DFT results

According to r2SCAN with HSE06 band edges, a film of YPd3 on GaN(10-10) (remark: this method failed its lab check) has a Schottky barrier Φn of 0.99 eV and a Schottky barrier Φp of 2.17 eV.